Formula	Space group	System	Functional	Remark	Result
Ag2Hf(BO3)2	#12	CB electrons	r2SCAN with spin–orbit coupling	-	Seebeck coefficient at 300 K and a carrier concentration of 1e+18 cm⁻³ -386 μV K⁻¹; Seebeck coefficient at 300 K and a carrier concentration of 1e+19 cm⁻³ -197 μV K⁻¹; Seebeck coefficient at 300 K and a carrier concentration of 1e+20 cm⁻³ -61 μV K⁻¹
Ba2NBr	#166	CB electrons	HSE06 with spin–orbit coupling	-	Seebeck coefficient at 300 K and a carrier concentration of 1e+18 cm⁻³ -528 μV K⁻¹; Seebeck coefficient at 300 K and a carrier concentration of 1e+19 cm⁻³ -331 μV K⁻¹; Seebeck coefficient at 300 K and a carrier concentration of 1e+20 cm⁻³ -150 μV K⁻¹; Seebeck coefficient at 300 K and a carrier concentration of 1e+21 cm⁻³ -40 μV K⁻¹
BiOSe	#139	CB electrons	r2SCAN with spin–orbit coupling	The undoped crystal's own electrons and holes change the coefficient by 10 μV/K or more up to 10¹⁸ per cm³ at 600 K and up to 10¹⁹ at 900 K, and the second set's often at heavier doping and lower temperature too. Those values hang on the gap, and on giving electrons and holes the same relaxation time. r2SCAN usually makes a gap too narrow. HSE06 gives these bands a gap of 0.86 eV	Seebeck coefficient at 300 K and a carrier concentration of 1e+18 cm⁻³ -468 μV K⁻¹; Seebeck coefficient at 300 K and a carrier concentration of 1e+19 cm⁻³ -275 μV K⁻¹; Seebeck coefficient at 300 K and a carrier concentration of 1e+20 cm⁻³ -109 μV K⁻¹; Seebeck coefficient at 300 K and a carrier concentration of 1e+21 cm⁻³ -26 μV K⁻¹
BaMg2(AsO4)2	R-3	holes	HSE06 with spin–orbit coupling	-	Seebeck coefficient at 300 K and a carrier concentration of 1e+18 cm⁻³ 665 μV K⁻¹; Seebeck coefficient at 300 K and a carrier concentration of 1e+19 cm⁻³ 468 μV K⁻¹; Seebeck coefficient at 300 K and a carrier concentration of 1e+20 cm⁻³ 281 μV K⁻¹; Seebeck coefficient at 300 K and a carrier concentration of 1e+21 cm⁻³ 133 μV K⁻¹
CsAlCl4 (cesium aluminum chloride)	#62	CB electrons	HSE06 with spin–orbit coupling	-	Seebeck coefficient at 300 K and a carrier concentration of 1e+18 cm⁻³ -382 μV K⁻¹; Seebeck coefficient at 300 K and a carrier concentration of 1e+19 cm⁻³ -193 μV K⁻¹; Seebeck coefficient at 300 K and a carrier concentration of 1e+20 cm⁻³ -58 μV K⁻¹
Ba2PrSbO6	#225	p-type carriers	HSE06	-	Seebeck coefficient at 300 K and a carrier concentration of 1e+18 cm⁻³ 757 μV K⁻¹; Seebeck coefficient at 300 K and a carrier concentration of 1e+19 cm⁻³ 559 μV K⁻¹; Seebeck coefficient at 300 K and a carrier concentration of 1e+20 cm⁻³ 361 μV K⁻¹; Seebeck coefficient at 300 K and a carrier concentration of 1e+21 cm⁻³ 173 μV K⁻¹
CaAl2Te4	#125	p-type carriers	r2SCAN with spin–orbit coupling	-	Seebeck coefficient at 300 K and a carrier concentration of 1e+18 cm⁻³ 548 μV K⁻¹; Seebeck coefficient at 300 K and a carrier concentration of 1e+19 cm⁻³ 350 μV K⁻¹; Seebeck coefficient at 300 K and a carrier concentration of 1e+20 cm⁻³ 159 μV K⁻¹; Seebeck coefficient at 300 K and a carrier concentration of 1e+21 cm⁻³ 43 μV K⁻¹
Ba2SnS4	P21/c	holes	r2SCAN with spin–orbit coupling	-	Seebeck coefficient at 300 K and a carrier concentration of 1e+18 cm⁻³ 681 μV K⁻¹; Seebeck coefficient at 300 K and a carrier concentration of 1e+19 cm⁻³ 483 μV K⁻¹; Seebeck coefficient at 300 K and a carrier concentration of 1e+20 cm⁻³ 286 μV K⁻¹; Seebeck coefficient at 300 K and a carrier concentration of 1e+21 cm⁻³ 92 μV K⁻¹
BaLaAgTe2S	#63	p-type carriers	r2SCAN with spin–orbit coupling	-	Seebeck coefficient at 300 K and a carrier concentration of 1e+18 cm⁻³ 504 μV K⁻¹; Seebeck coefficient at 300 K and a carrier concentration of 1e+19 cm⁻³ 313 μV K⁻¹; Seebeck coefficient at 300 K and a carrier concentration of 1e+20 cm⁻³ 150 μV K⁻¹; Seebeck coefficient at 300 K and a carrier concentration of 1e+21 cm⁻³ 44 μV K⁻¹
MgZn2As2	#164	CB electrons	r2SCAN with spin–orbit coupling	The undoped crystal's own electrons and holes change the coefficient by 10 μV/K or more up to 10¹⁸ per cm³ at 600 K and up to 10¹⁹ at 900 K, and the second set's often at heavier doping and lower temperature too. Those values hang on the gap, and on giving electrons and holes the same relaxation time. r2SCAN usually makes a gap too narrow. HSE06 gives these bands a gap of 0.58 eV	Seebeck coefficient at 300 K and a carrier concentration of 1e+18 cm⁻³ -445 μV K⁻¹; Seebeck coefficient at 300 K and a carrier concentration of 1e+19 cm⁻³ -251 μV K⁻¹; Seebeck coefficient at 300 K and a carrier concentration of 1e+20 cm⁻³ -92 μV K⁻¹; Seebeck coefficient at 300 K and a carrier concentration of 1e+21 cm⁻³ -31 μV K⁻¹
HgCdTe2	I-42d	electrons	r2SCAN with spin–orbit coupling	The undoped crystal's own electrons and holes change the coefficient by 10 μV/K or more up to 10¹⁸ per cm³ at 600 K and up to 10¹⁸ at 900 K, and the second set's often at heavier doping and lower temperature too. Those values hang on the gap, and on giving electrons and holes the same relaxation time. r2SCAN usually makes a gap too narrow. HSE06 gives these bands a gap of 0.48 eV	Seebeck coefficient at 300 K and a carrier concentration of 1e+18 cm⁻³ -88 μV K⁻¹; Seebeck coefficient at 300 K and a carrier concentration of 1e+19 cm⁻³ -38 μV K⁻¹
ζ-V2O5	C2/m	holes	HSE06 with spin–orbit coupling	The holes are so heavy that they may hop rather than move in bands, which the calculation assumes	Seebeck coefficient at 300 K and a carrier concentration of 1e+18 cm⁻³ 719 μV K⁻¹; Seebeck coefficient at 300 K and a carrier concentration of 1e+19 cm⁻³ 521 μV K⁻¹; Seebeck coefficient at 300 K and a carrier concentration of 1e+20 cm⁻³ 321 μV K⁻¹; Seebeck coefficient at 300 K and a carrier concentration of 1e+21 cm⁻³ 112 μV K⁻¹
RbNdO2	#166	p-type carriers	HSE06	-	Seebeck coefficient at 300 K and a carrier concentration of 1e+18 cm⁻³ 819 μV K⁻¹; Seebeck coefficient at 300 K and a carrier concentration of 1e+19 cm⁻³ 621 μV K⁻¹; Seebeck coefficient at 300 K and a carrier concentration of 1e+20 cm⁻³ 424 μV K⁻¹; Seebeck coefficient at 300 K and a carrier concentration of 1e+21 cm⁻³ 234 μV K⁻¹
CsNiCl3-type caesium cadmium bromide	-	p-type carriers	r2SCAN with spin–orbit coupling	-	Seebeck coefficient at 300 K and a carrier concentration of 1e+18 cm⁻³ 564 μV K⁻¹; Seebeck coefficient at 300 K and a carrier concentration of 1e+19 cm⁻³ 370 μV K⁻¹; Seebeck coefficient at 300 K and a carrier concentration of 1e+20 cm⁻³ 212 μV K⁻¹; Seebeck coefficient at 300 K and a carrier concentration of 1e+21 cm⁻³ 89 μV K⁻¹
Sr(HSeO3)2 (strontium hydrogen selenite)	#2	CB electrons	r2SCAN with spin–orbit coupling	The electrons are so heavy that they may hop rather than move in bands, which the calculation assumes	Seebeck coefficient at 300 K and a carrier concentration of 1e+18 cm⁻³ -738 μV K⁻¹; Seebeck coefficient at 300 K and a carrier concentration of 1e+19 cm⁻³ -540 μV K⁻¹; Seebeck coefficient at 300 K and a carrier concentration of 1e+20 cm⁻³ -342 μV K⁻¹; Seebeck coefficient at 300 K and a carrier concentration of 1e+21 cm⁻³ -150 μV K⁻¹
Ba2CaSeO6	#225	CB electrons	HSE06 with spin–orbit coupling	-	Seebeck coefficient at 300 K and a carrier concentration of 1e+18 cm⁻³ -406 μV K⁻¹; Seebeck coefficient at 300 K and a carrier concentration of 1e+19 cm⁻³ -215 μV K⁻¹; Seebeck coefficient at 300 K and a carrier concentration of 1e+20 cm⁻³ -71 μV K⁻¹; Seebeck coefficient at 300 K and a carrier concentration of 1e+21 cm⁻³ -39 μV K⁻¹
Cu2MgSnSe4	I-42m	electrons	HSE06 with spin–orbit coupling	-	Seebeck coefficient at 300 K and a carrier concentration of 1e+18 cm⁻³ -238 μV K⁻¹; Seebeck coefficient at 300 K and a carrier concentration of 1e+19 cm⁻³ -86 μV K⁻¹; Seebeck coefficient at 300 K and a carrier concentration of 1e+20 cm⁻³ -28 μV K⁻¹
Ba3Bi2O6	#2	p-type carriers	r2SCAN with spin–orbit coupling	The holes are so heavy that they may hop rather than move in bands, which the calculation assumes	Seebeck coefficient at 300 K and a carrier concentration of 1e+18 cm⁻³ 658 μV K⁻¹; Seebeck coefficient at 300 K and a carrier concentration of 1e+19 cm⁻³ 460 μV K⁻¹; Seebeck coefficient at 300 K and a carrier concentration of 1e+20 cm⁻³ 262 μV K⁻¹; Seebeck coefficient at 300 K and a carrier concentration of 1e+21 cm⁻³ 64 μV K⁻¹
Mg2AuGaSe4	#121	p-type carriers	r2SCAN with spin–orbit coupling	The undoped crystal's own electrons and holes change the coefficient by 10 μV/K or more up to 10¹⁸ per cm³ at 900 K, and the second set's often at heavier doping and lower temperature too. Those values hang on the gap, and on giving electrons and holes the same relaxation time. r2SCAN usually makes a gap too narrow. HSE06 gives these bands a gap of 1.85 eV	Seebeck coefficient at 300 K and a carrier concentration of 1e+18 cm⁻³ 736 μV K⁻¹; Seebeck coefficient at 300 K and a carrier concentration of 1e+19 cm⁻³ 538 μV K⁻¹; Seebeck coefficient at 300 K and a carrier concentration of 1e+20 cm⁻³ 343 μV K⁻¹; Seebeck coefficient at 300 K and a carrier concentration of 1e+21 cm⁻³ 155 μV K⁻¹
La4N2Te2S	#12	p-type carriers	r2SCAN with spin–orbit coupling	The undoped crystal's own electrons and holes change the coefficient by 10 μV/K or more up to 10¹⁹ per cm³ at 900 K, and the second set's often at heavier doping and lower temperature too. Those values hang on the gap, and on giving electrons and holes the same relaxation time. r2SCAN usually makes a gap too narrow. HSE06 gives these bands a gap of 1.10 eV	Seebeck coefficient at 300 K and a carrier concentration of 1e+18 cm⁻³ 467 μV K⁻¹; Seebeck coefficient at 300 K and a carrier concentration of 1e+19 cm⁻³ 274 μV K⁻¹; Seebeck coefficient at 300 K and a carrier concentration of 1e+20 cm⁻³ 115 μV K⁻¹; Seebeck coefficient at 300 K and a carrier concentration of 1e+21 cm⁻³ 44 μV K⁻¹
Zn3Te2Se	#9	p-type carriers	r2SCAN with spin–orbit coupling	-	Seebeck coefficient at 300 K and a carrier concentration of 1e+18 cm⁻³ 452 μV K⁻¹; Seebeck coefficient at 300 K and a carrier concentration of 1e+19 cm⁻³ 265 μV K⁻¹; Seebeck coefficient at 300 K and a carrier concentration of 1e+20 cm⁻³ 113 μV K⁻¹; Seebeck coefficient at 300 K and a carrier concentration of 1e+21 cm⁻³ 34 μV K⁻¹
nitratine (NaNO3)	R-3c	holes	r2SCAN with spin–orbit coupling	The holes are so heavy that they may hop rather than move in bands, which the calculation assumes	Seebeck coefficient at 300 K and a carrier concentration of 1e+18 cm⁻³ 886 μV K⁻¹; Seebeck coefficient at 300 K and a carrier concentration of 1e+19 cm⁻³ 687 μV K⁻¹; Seebeck coefficient at 300 K and a carrier concentration of 1e+20 cm⁻³ 489 μV K⁻¹; Seebeck coefficient at 300 K and a carrier concentration of 1e+21 cm⁻³ 290 μV K⁻¹
SrCuSbOSe2	#11	p-type carriers	HSE06 with spin–orbit coupling	-	Seebeck coefficient at 300 K and a carrier concentration of 1e+18 cm⁻³ 662 μV K⁻¹; Seebeck coefficient at 300 K and a carrier concentration of 1e+19 cm⁻³ 464 μV K⁻¹; Seebeck coefficient at 300 K and a carrier concentration of 1e+20 cm⁻³ 266 μV K⁻¹; Seebeck coefficient at 300 K and a carrier concentration of 1e+21 cm⁻³ 85 μV K⁻¹
MgCdSeS	#160	CB electrons	r2SCAN with spin–orbit coupling	-	Seebeck coefficient at 300 K and a carrier concentration of 1e+18 cm⁻³ -278 μV K⁻¹; Seebeck coefficient at 300 K and a carrier concentration of 1e+19 cm⁻³ -110 μV K⁻¹; Seebeck coefficient at 300 K and a carrier concentration of 1e+20 cm⁻³ -29 μV K⁻¹
BaAu2F8	#82	p-type carriers	HSE06 with spin–orbit coupling	The holes are so heavy that they may hop rather than move in bands, which the calculation assumes	Seebeck coefficient at 300 K and a carrier concentration of 1e+18 cm⁻³ 776 μV K⁻¹; Seebeck coefficient at 300 K and a carrier concentration of 1e+19 cm⁻³ 578 μV K⁻¹; Seebeck coefficient at 300 K and a carrier concentration of 1e+20 cm⁻³ 380 μV K⁻¹; Seebeck coefficient at 300 K and a carrier concentration of 1e+21 cm⁻³ 179 μV K⁻¹
TiP2 (titanium diphosphide)	#62	p-type carriers	r2SCAN with spin–orbit coupling	The undoped crystal's own electrons and holes change the coefficient by 10 μV/K or more up to 10²¹ per cm³ at 300 K, up to 10²¹ at 600 K and up to 10²¹ at 900 K, and the second set's often at heavier doping and lower temperature too. Those values, of which some even have their sign reversed, hang on the overlap, and on giving electrons and holes the same relaxation time. r2SCAN can close a real gap	Seebeck coefficient at 300 K and a carrier concentration of 1e+18 cm⁻³ -5 μV K⁻¹; Seebeck coefficient at 300 K and a carrier concentration of 1e+19 cm⁻³ -5 μV K⁻¹
LiNb3O8 (lithium triniobate)	#14	CB electrons	HSE06 with spin–orbit coupling	-	Seebeck coefficient at 300 K and a carrier concentration of 1e+18 cm⁻³ -681 μV K⁻¹; Seebeck coefficient at 300 K and a carrier concentration of 1e+19 cm⁻³ -482 μV K⁻¹; Seebeck coefficient at 300 K and a carrier concentration of 1e+20 cm⁻³ -287 μV K⁻¹; Seebeck coefficient at 300 K and a carrier concentration of 1e+21 cm⁻³ -108 μV K⁻¹
ordered Ga0.8Al0.2Sb	#160	p-type carriers	r2SCAN with spin–orbit coupling	The undoped crystal's own electrons and holes change the coefficient by 10 μV/K or more up to 10¹⁸ per cm³ at 600 K and up to 10¹⁹ at 900 K, and the second set's often at heavier doping and lower temperature too. Those values, of which some even have their sign reversed, hang on the gap, and on giving electrons and holes the same relaxation time. r2SCAN usually makes a gap too narrow. HSE06 gives these bands a gap of 0.76 eV	Seebeck coefficient at 300 K and a carrier concentration of 1e+18 cm⁻³ 391 μV K⁻¹; Seebeck coefficient at 300 K and a carrier concentration of 1e+19 cm⁻³ 202 μV K⁻¹; Seebeck coefficient at 300 K and a carrier concentration of 1e+20 cm⁻³ 63 μV K⁻¹
C2H2N8O3Pb	C2/c	electrons	HSE06 with spin–orbit coupling	-	Seebeck coefficient at 300 K and a carrier concentration of 1e+18 cm⁻³ -643 μV K⁻¹; Seebeck coefficient at 300 K and a carrier concentration of 1e+19 cm⁻³ -446 μV K⁻¹; Seebeck coefficient at 300 K and a carrier concentration of 1e+20 cm⁻³ -251 μV K⁻¹; Seebeck coefficient at 300 K and a carrier concentration of 1e+21 cm⁻³ -81 μV K⁻¹
Li4Ta3NbO12	R3	electrons	r2SCAN with spin–orbit coupling	-	Seebeck coefficient at 300 K and a carrier concentration of 1e+18 cm⁻³ -709 μV K⁻¹; Seebeck coefficient at 300 K and a carrier concentration of 1e+19 cm⁻³ -511 μV K⁻¹; Seebeck coefficient at 300 K and a carrier concentration of 1e+20 cm⁻³ -315 μV K⁻¹; Seebeck coefficient at 300 K and a carrier concentration of 1e+21 cm⁻³ -134 μV K⁻¹
Zn2P2S6 (zinc hexathiohypodiphosphate)	#12	CB electrons	HSE06 with spin–orbit coupling	-	Seebeck coefficient at 300 K and a carrier concentration of 1e+18 cm⁻³ -359 μV K⁻¹; Seebeck coefficient at 300 K and a carrier concentration of 1e+19 cm⁻³ -174 μV K⁻¹; Seebeck coefficient at 300 K and a carrier concentration of 1e+20 cm⁻³ -56 μV K⁻¹; Seebeck coefficient at 300 K and a carrier concentration of 1e+21 cm⁻³ -72 μV K⁻¹
OsAl2	I4/mmm	electrons	r2SCAN with spin–orbit coupling	The undoped crystal's own electrons and holes change the coefficient by 10 μV/K or more up to 10¹⁹ per cm³ at 600 K and up to 10²⁰ at 900 K, and the second set's often at heavier doping and lower temperature too. Those values, of which some even have their sign reversed, hang on the gap, and on giving electrons and holes the same relaxation time. HSE06 gives these bands a gap of 1.05 eV	Seebeck coefficient at 300 K and a carrier concentration of 1e+18 cm⁻³ -563 μV K⁻¹; Seebeck coefficient at 300 K and a carrier concentration of 1e+19 cm⁻³ -366 μV K⁻¹; Seebeck coefficient at 300 K and a carrier concentration of 1e+20 cm⁻³ -182 μV K⁻¹; Seebeck coefficient at 300 K and a carrier concentration of 1e+21 cm⁻³ -81 μV K⁻¹